At the r2SCAN level, Sr₂FeO₃ (space group #71) shows a conventional cell volume of 179.5 Å³ and a number of atoms in the cell of 12. At the PBEsol level, ScZrRuCu (space group #44) shows a volume of the conventional unit cell of 132.5 Å³ and a number of formula units Z of 2. According to rVV10, InPbTe (space group #12) has a unit cell volume of 473.9 Å³ and a number of atoms in the cell of 12. At the PBEsol level, Sc₄TeSe₅ (space group #5) shows a unit cell volume of 488.7 Å³ and a number of formula units Z of 2. At the r2SCAN level, SmNiH4 (space group Cmcm) shows a unit cell volume of 205.9 Å³ and a number of formula units Z of 4. At the MACE-MPA-0 (machine-learned potential) level, Sn2Ge3SeTe4 (space group R3m) shows a volume of the conventional unit cell (hexagonal axes) of 884.1 Å³, a number of atoms in the cell of 30 and a volume per atom of 29.47 Å³. At the PBE+D3(BJ) level, WMoC2O2 (space group Cm) shows a unit cell volume (12 atoms) of 130.2 Å³. At the PW91 level, Ge5Sn (space group R32) shows a cell volume V (hexagonal axes) of 378.2 Å³ and a number of atoms in the cell of 18. According to r2SCAN, CsRb₂LuF₆ (space group #14) has a unit cell volume (20 atoms) of 433.0 Å³. At the r2SCAN level, Ca₂Cd₂AsS₂Cl (space group #44) shows a cell volume V of 385.8 Å³, a number of formula units Z of 2 and a volume per atom of 24.11 Å³. At the PBEsol level, AgAu₅Zn₄ (space group #12) shows a unit cell volume (Z = 2) of 313.1 Å³. According to SevenNet-0 (machine-learned potential), Ta2O5 (space group I4/mmm) has a cell volume (14 atoms) of 270.0 Å³ and a volume per atom of 19.29 Å³. According to r2SCAN, HfAgCu₄ (space group #216) has a unit cell volume (24 atoms) of 328.5 Å³ and a volume per atom of 13.69 Å³. According to r2SCANh, AlV2O4 (space group I41md) has a unit cell volume (Z = 4) of 279.2 Å³. According to PET-MAD-S 1.6+D3(BJ) (machine-learned potential), HgBe₃S₃Se (space group #160) has a unit cell volume (hexagonal axes, Z = 3) of 415.0 Å³. At the r2SCAN level, Mg2CoGa (space group P63/mmc) shows a volume of the unit cell of 133.4 Å³ and a number of formula units Z of 2. At the r2SCAN level, CoAl6 (space group Cmcm) shows a unit cell volume of 410.2 Å³, a number of atoms in the cell of 28 and a volume per atom of 14.65 Å³. At the r2SCAN+rVV10 level, La2SbN (space group C2/c) shows a unit cell volume (16 atoms) of 460.2 Å³. According to PBEsol, Ga₃AlAs₄ (space group #38) has a conventional cell volume of 368.2 Å³ and a number of formula units Z of 2. At the PBE level, dhcp cobalt shows a conventional cell volume of 43.33 Å³ and a number of atoms in the cell of 4. According to r2SCAN+rVV10, Ag₃SbO₃ (space group #162) has a volume of the unit cell (Z = 2) of 210.3 Å³. At the r2SCANh level, AgBi₃O₆ (space group #10) shows a unit cell volume (10 atoms) of 152.1 Å³ and a volume per atom of 15.21 Å³. At the r2SCAN level, 3R-ZrCl2 (space group R3m) shows a volume of the conventional unit cell (hexagonal axes) of 203.0 Å³, a number of atoms in the cell of 9 and a volume per atom of 22.56 Å³. At the r2SCAN level, Sr4HfO6 (space group R-3c) shows a unit cell volume (hexagonal axes, Z = 6) of 1034 Å³.